First-principles data

Fe2Ni5 in C2/c by MACE-MPA-0 (machine-learned potential) -> G$_{VRH}$ 86.28 GPa, isotropic Young's modulus in the Voigt–Reuss–Hill (VRH) scheme 225.2 GPa, Voigt-Reuss-Hill Poisson ratio ν$_{VRH}$ 0.305, polycrystalline P-wave velocity 5.984 km/s, transverse acoustic velocity v$_{T}$ in polycrystalline form 3.171 km/s, θ$_{D}$ from elastic constants 471.6 K
FeIn4 in Im-3m by PET-OMat-S (machine-learned potential) -> G$_{VRH}$ 32.01 GPa, isotropic Young's modulus in the Voigt–Reuss–Hill (VRH) scheme 82.73 GPa, elastic constant C$_{11}$ 120.4 GPa, elastic constant C$_{12}$ 39.46 GPa, elastic constant C$_{44}$ 27.33 GPa, Voigt-Reuss-Hill Poisson ratio ν$_{VRH}$ 0.292
HfN$_{3}$TaV in P$\bar{6}$, hexagonal by SevenNet-0 (machine-learned potential) -> G$_{VRH}$ 54.84 GPa, isotropic Young's modulus in the Voigt–Reuss–Hill (VRH) scheme 153.2 GPa, elastic constant C$_{11}$ 280.4 GPa, elastic constant C$_{12}$ 198.4 GPa, elastic constant C$_{13}$ 204.2 GPa, elastic constant C$_{33}$ 538.0 GPa
Br$_{6}$PbRbTl in P312, trigonal by PET-OMAD-S (machine-learned potential) -> G$_{VRH}$ 3.86 GPa, isotropic Young's modulus in the Voigt–Reuss–Hill (VRH) scheme 10.42 GPa, elastic constant C$_{11}$ 20.49 GPa, elastic constant C$_{12}$ 14.95 GPa, elastic constant C$_{13}$ 7.68 GPa, elastic constant C$_{33}$ 11.87 GPa
LuAgSSe in R-3m by PBEsol -> G$_{VRH}$ 18.71 GPa, isotropic Young's modulus in the Voigt–Reuss–Hill (VRH) scheme 51.74 GPa, elastic constant C$_{11}$ 92.80 GPa, elastic constant C$_{12}$ 72.70 GPa, elastic constant C$_{13}$ 57.43 GPa
CuAu-ordered CuInS$_{2}$ in P$\bar{4}$m2, tetragonal by optB88-vdW -> G$_{VRH}$ 22.94 GPa, isotropic Young's modulus in the Voigt–Reuss–Hill (VRH) scheme 61.57 GPa, highest phonon frequency at q = 0 for the cell used in the calculation 304.2 cm-1, Voigt-Reuss-Hill Poisson ratio ν$_{VRH}$ 0.342, polycrystalline P-wave velocity 4.580 km/s, transverse acoustic velocity v$_{T}$ in polycrystalline form 2.245 km/s
Ag$_{4}$Al$_{2}$ScTi in P4/mmm, tetragonal by PET-OMat-S (machine-learned potential) -> G$_{VRH}$ 28.85 GPa, isotropic Young's modulus in the Voigt–Reuss–Hill (VRH) scheme 79.06 GPa, elastic constant C$_{11}$ 167.4 GPa, elastic constant C$_{12}$ 40.54 GPa, elastic constant C$_{13}$ 95.89 GPa, elastic constant C$_{33}$ 115.4 GPa
Pb$_{6}$Se$_{7}$Sn in I4/mmm, tetragonal by SevenNet-0 (machine-learned potential) -> G$_{VRH}$ 18.27 GPa, isotropic Young's modulus in the Voigt–Reuss–Hill (VRH) scheme 47.71 GPa, elastic constant C$_{11}$ 65.16 GPa, elastic constant C$_{12}$ 45.36 GPa, elastic constant C$_{13}$ 12.88 GPa, elastic constant C$_{33}$ 96.26 GPa
GeSiC2 in R3m by PBEsol -> G$_{VRH}$ 167.4 GPa, isotropic Young's modulus in the Voigt–Reuss–Hill (VRH) scheme 394.1 GPa, elastic constant C$_{11}$ 458.2 GPa, elastic constant C$_{12}$ 92.98 GPa, elastic constant C$_{13}$ 58.84 GPa
PdY$_{3}$Zn$_{2}$ in P4/mmm, tetragonal by PET-OMat-S (machine-learned potential) -> G$_{VRH}$ 31.56 GPa, isotropic Young's modulus in the Voigt–Reuss–Hill (VRH) scheme 81.74 GPa, elastic constant C$_{11}$ 104.7 GPa, elastic constant C$_{12}$ 51.41 GPa, elastic constant C$_{13}$ 46.85 GPa, elastic constant C$_{33}$ 99.44 GPa
AlMg$_{2}$Ti in P4/mmm, tetragonal by MACE-MPA-0 (machine-learned potential) -> G$_{VRH}$ 45.97 GPa, isotropic Young's modulus in the Voigt–Reuss–Hill (VRH) scheme 111.7 GPa, elastic constant C$_{11}$ 93.87 GPa, elastic constant C$_{12}$ 57.59 GPa, elastic constant C$_{13}$ 42.92 GPa, elastic constant C$_{33}$ 112.3 GPa
Cs2KNaOAt2 in Immm by PET-MAD-S 1.6 (machine-learned potential) -> G$_{VRH}$ 5.53 GPa, isotropic Young's modulus in the Voigt–Reuss–Hill (VRH) scheme 14.23 GPa, highest phonon frequency at q = 0 for the cell used in the calculation 255.4 cm-1, Voigt-Reuss-Hill Poisson ratio ν$_{VRH}$ 0.287, polycrystalline P-wave velocity 2.046 km/s, transverse acoustic velocity v$_{T}$ in polycrystalline form 1.118 km/s
ordered Hf$_{0.5}$Ti$_{0.5}$B$_{2}$ in Immm, orthorhombic by MACE-MPA-0 (machine-learned potential) -> G$_{VRH}$ 237.0 GPa, isotropic Young's modulus in the Voigt–Reuss–Hill (VRH) scheme 538.5 GPa, Voigt-Reuss-Hill Poisson ratio ν$_{VRH}$ 0.136, polycrystalline P-wave velocity 8.390 km/s, transverse acoustic velocity v$_{T}$ in polycrystalline form 5.445 km/s, θ$_{D}$ from elastic constants 844.5 K
Ag$_{5}$Cu in P4/mmm, tetragonal by EAM (force field) -> G$_{VRH}$ 32.85 GPa, isotropic Young's modulus in the Voigt–Reuss–Hill (VRH) scheme 89.63 GPa, elastic constant C$_{11}$ 167.2 GPa, elastic constant C$_{12}$ 67.33 GPa, elastic constant C$_{13}$ 98.63 GPa, elastic constant C$_{33}$ 126.8 GPa
BrCaS$_{2}$Sb in C2/m, monoclinic by PET-MAD-S 1.6+D3(BJ) (machine-learned potential) -> G$_{VRH}$ 17.89 GPa, isotropic Young's modulus in the Voigt–Reuss–Hill (VRH) scheme 44.69 GPa, Voigt-Reuss-Hill Poisson ratio ν$_{VRH}$ 0.249, polycrystalline P-wave velocity 3.745 km/s, transverse acoustic velocity v$_{T}$ in polycrystalline form 2.164 km/s, θ$_{D}$ from elastic constants 239.6 K
Al8P5As3 in Pm by MACE-MPA-0 (machine-learned potential) -> G$_{VRH}$ 40.99 GPa, isotropic Young's modulus in the Voigt–Reuss–Hill (VRH) scheme 107.1 GPa, energy measured from that of the Amm2 ordering with an unlike-pair fraction of 38% 0.708 meV atom⁻¹, Voigt-Reuss-Hill Poisson ratio ν$_{VRH}$ 0.307, empirical Vickers hardness estimate 6.189 GPa, polycrystalline P-wave velocity 7.170 km/s
CoMo$_{2}$Ni in P4/mmm, tetragonal by MACE-MPA-0 (machine-learned potential) -> G$_{VRH}$ 94.52 GPa, isotropic Young's modulus in the Voigt–Reuss–Hill (VRH) scheme 251.6 GPa, elastic constant C$_{11}$ 318.5 GPa, elastic constant C$_{12}$ 231.9 GPa, elastic constant C$_{13}$ 183.4 GPa, elastic constant C$_{33}$ 400.1 GPa
Fe9Co2Pd in P4/mmm by SevenNet-0 (machine-learned potential) -> G$_{VRH}$ 34.42 GPa, isotropic Young's modulus in the Voigt–Reuss–Hill (VRH) scheme 98.56 GPa, elastic constant C$_{11}$ 322.0 GPa, elastic constant C$_{12}$ 157.9 GPa, elastic constant C$_{13}$ 238.5 GPa, elastic constant C$_{33}$ 255.1 GPa
Al$_{5}$NiRh$_{2}$Ru$_{2}$ in P4mm, tetragonal by PET-OMat-S (machine-learned potential) -> G$_{VRH}$ 104.3 GPa, isotropic Young's modulus in the Voigt–Reuss–Hill (VRH) scheme 263.1 GPa, elastic constant C$_{11}$ 306.2 GPa, elastic constant C$_{12}$ 122.5 GPa, elastic constant C$_{13}$ 117.8 GPa, elastic constant C$_{33}$ 325.2 GPa
O$_{6}$PbSr$_{2}$Zr in C2/m, monoclinic by PBEsol -> G$_{VRH}$ 65.82 GPa, isotropic Young's modulus in the Voigt–Reuss–Hill (VRH) scheme 170.9 GPa, Voigt-Reuss-Hill Poisson ratio ν$_{VRH}$ 0.298, polycrystalline P-wave velocity 5.855 km/s, transverse acoustic velocity v$_{T}$ in polycrystalline form 3.139 km/s
Ir$_{5}$Ni$_{4}$ in I4/mmm, tetragonal by SevenNet-l3i5 (machine-learned potential) -> G$_{VRH}$ 104.1 GPa, isotropic Young's modulus in the Voigt–Reuss–Hill (VRH) scheme 274.0 GPa, elastic constant C$_{11}$ 410.3 GPa, elastic constant C$_{12}$ 130.6 GPa, elastic constant C$_{13}$ 205.8 GPa, elastic constant C$_{33}$ 329.1 GPa
Mg4SSe2Te in P-4m2 by PET-MAD-S 1.6 (machine-learned potential) -> G$_{VRH}$ 17.97 GPa, isotropic Young's modulus in the Voigt–Reuss–Hill (VRH) scheme 47.76 GPa, elastic constant C$_{11}$ 76.76 GPa, elastic constant C$_{12}$ 24.86 GPa, elastic constant C$_{13}$ 39.71 GPa, elastic constant C$_{33}$ 57.04 GPa
ZnCd5SeSTe4 in P3m1, 1 + 1 superlattice by PET-OMat-S+D3(BJ) (machine-learned potential) -> G$_{VRH}$ 13.43 GPa, isotropic Young's modulus in the Voigt–Reuss–Hill (VRH) scheme 36.59 GPa, elastic constant C$_{11}$ 62.28 GPa, elastic constant C$_{12}$ 36.83 GPa, elastic constant C$_{13}$ 30.47 GPa, elastic constant C$_{33}$ 78.97 GPa
Ta5Nb3 in P4/mmm by PET-OMAD-S (machine-learned potential) -> G$_{VRH}$ 21.20 GPa, isotropic Young's modulus in the Voigt–Reuss–Hill (VRH) scheme 60.98 GPa, elastic constant C$_{11}$ 192.6 GPa, elastic constant C$_{12}$ 148.9 GPa, elastic constant C$_{13}$ 149.0 GPa, elastic constant C$_{33}$ 194.4 GPa